At the r2SCAN + spin-orbit coupling level, Cu2SiS3 in Cmc21 shows an intrinsic thermopower at 900 K with a scattering rate proportional to the density of states of -174 μV K⁻¹.
At the HISS level, YScIn2N4 in #99 (under biaxial strain of +2% in the (001) plane) shows a calculated bandgap of 2.03 eV.